{"formula": "AgNbHf2", "sg": "P4/mmm", "xc": "r2SCAN", "absorptive part of the interband relative permittivity at 3 eV": 14, "absorptive part of the interband relative permittivity at 5 eV": 11}
{"formula": "Sr2MnHfSe5", "sg": "Cmc21", "xc": "r2SCAN", "Néel transition temperature [K]": 32, "mean-field ordering temperature [K]": 179, "Curie-Weiss temperature θCW [K]": -184, "magnon bandwidth [meV]": 19, "maximum magnon propagation speed [km s⁻¹]": 12}
{"formula": "cubic Laves phase Pt2Ca (331) surface", "xc": "r2SCAN", "surface energy per unit area [J/m²]": 1.44}
{"formula": "ordered CaMg0.5Zn0.5Bi2", "sg": "I-4m2", "xc": "r²SCAN+rVV10", "remark": "metallic, and in good metals electrons carry most of the heat", "ratio of bulk modulus to shear modulus": 1.56, "P-wave velocity VP [km s⁻¹]": 3.17, "speed of sound (transverse waves) [km s⁻¹]": 1.87, "mean sound velocity vm [km s⁻¹]": 2.07, "ΘD [K]": 202, "minimum lattice thermal conductivity [W m-1 K-1]": 0.41}
{"formula": "BeHgS2", "sg": "I-42d", "case": "hole transport", "xc": "HSE06 + spin-orbit coupling", "maximum S²σ/τ at 300 K [×10¹⁰ W/(m K² s)]": 16, "maximum S²σ/τ at 600 K [×10¹⁰ W/(m K² s)]": 44, "maximum S²σ/τ at 900 K [×10¹⁰ W/(m K² s)]": 63}
{"formula": "Ti6FeRh", "sg": "I4/mmm", "xc": "r²SCAN + spin-orbit coupling", "μ₀M_spin [T]": 0.06}
{"formula": "Ti4FeIr3", "sg": "I4/mmm", "xc": "r2SCAN", "shear elastic modulus [GPa]": 65.6, "Young's modulus E [GPa]": 179, "Poisson coefficient": 0.36, "density [g/cm3]": 11.7, "bulk modulus B [GPa]": 217, "universal anisotropy": 0.89}
{"formula": "Cu2SrSi2", "sg": "I4/mmm", "xc": "r2SCAN", "Fermi-level DOS projected onto Sr 4d orbitals (per eV per Sr atom)": 0.30, "Fermi-level DOS projected onto Cu 3d orbitals (per eV per Cu atom)": 0.12, "Fermi-level DOS projected onto Si 3p orbitals (per eV per Si atom)": 0.39}
{"formula": "TaGe2 (10-10) [P6222]/NbGe2 (10-10) [P6222], coincidence cell 2", "xc": "r²SCAN+rVV10", "work per unit area to separate the interface into two free surfaces [J/m²]": 3.94, "smallest cross-interface atomic separation [Å]": 2.66, "work function of TaGe2 minus that of NbGe2 [eV]": -0.578}
{"formula": "cubic diamond (carbon)", "case": "O-vacancy complex (OC–VC)", "xc": "HSE06", "double donor level (+2/+1) above Ev [eV]": 0.32, "double donor level (+2/+1) below Ec [eV]": 4.99, "donor level (+1/0) above Ev [eV]": 1.74, "donor ionization energy (+1/0) [eV]": 3.56, "acceptor ionization energy (0/−1) [eV]": 2.94, "acceptor level (0/−1) below Ec [eV]": 2.36}
{"formula": "PbCd2SrTeSe3", "sg": "Pm", "xc": "r2SCAN", "E_form [eV/atom]": -1.02}
{"formula": "VTiO4", "sg": "Cmmm", "xc": "r²SCAN+U", "E_form [eV/atom]": -2.86}
{"formula": "BaNi3Sb2", "sg": "C2/m", "case": "121Sb Mössbauer spectrum", "xc": "r2SCAN", "⟨δ⟩ relative to InSb [mm/s]": 1.52}
{"formula": "PtNi2", "sg": "Immm", "xc": "r²SCAN + spin-orbit coupling", "μ₀M_spin [T]": 0.63}
{"formula": "Cu2P", "sg": "Fm-3m", "case": "(110) surface", "xc": "r2SCAN", "surface energy per unit area [J/m²]": 0.99}
{"formula": "potassium lutetium double molybdate (031) surface", "sg": "Pbcn", "xc": "r2SCAN", "surface energy per unit area [J/m²]": 0.44}
{"formula": "NaCaLuH6", "sg": "P-6", "xc": "r2SCAN", "me* (∥ ab) [m_0]": 1.9, "electron effective mass along c [m_0]": 0.57}
{"formula": "Al13Co4", "sg": "C2/m", "xc": "r2SCAN", "absorptive part of the interband relative permittivity at 0.5 eV": 36, "absorptive part of the interband relative permittivity at 0.75 eV": 21, "absorptive part of the interband relative permittivity at 1 eV": 17, "absorptive part of the interband relative permittivity at 1.25 eV": 21, "absorptive part of the interband relative permittivity at 1.5 eV": 22, "absorptive part of the interband relative permittivity at 2 eV": 22}
{"formula": "zirconium lanthanum oxynitride glass (La/(Zr+La) = 0.15, N/(N+O) = 0.2)", "xc": "r²SCAN+rVV10", "remark": "a learned potential made the glass", "κ_min (Cahill-Pohl, 300 K) [W m-1 K-1]": 1.0, "Cahill-Pohl minimum thermal conductivity at high temperature [W m-1 K-1]": 1.1, "longitudinal sound velocity [km s⁻¹]": 5.64, "transverse acoustic velocity [km s⁻¹]": 2.99}
{"formula": "ErPtSn", "sg": "P-62m", "xc": "r2SCAN", "ħω_p (intraband, unscreened) [eV]": 3.08, "lowest unscreened intraband plasma energy over electric-field directions [eV]": 2.38, "lowest plasmon energy [eV]": 14.83, "solar absorptance of an opaque sample [%]": 49, "VLT (10 nm film) [%]": 24, "bandwidth of hyperbolic dispersion [eV]": 0.01}
{"formula": "Ca6P3N", "sg": "R-3", "case": "at a temperature of 300 K", "xc": "r²SCAN+rVV10", "cubic anharmonic force as a percentage of the harmonic force at classical thermal displacements": 17, "percent of heat-carrying phonon scattering due to four-phonon processes": 5, "percentage contribution of tunneling to thermal conductivity": 11}
{"formula": "gadolinium thiophosphate", "sg": "I41/acd", "case": "at a temperature of 600 K", "xc": "r2SCAN", "intragrain lattice thermal conductivity along a for a grain size of 100 nm [W m-1 K-1]": 0.73, "b-axis lattice thermal conductivity of a single 100 nm grain [W m-1 K-1]": 0.73, "intragranular κ_lat along the c axis (grain size 100 nm) [W m-1 K-1]": 0.83}
{"formula": "WNbS4", "sg": "P1", "case": "neutral vacant Nb site (VNb), 36-atom cell, chemical potentials of the pure elements", "xc": "rVV10", "formation energy E_f [eV]": 6.23}
{"formula": "VNb3S10", "sg": "Pm", "xc": "HISS", "computed minimum direct band gap [eV]": 1.975, "hole conductivity effective mass (directional harmonic mean) [m_0]": 1.342}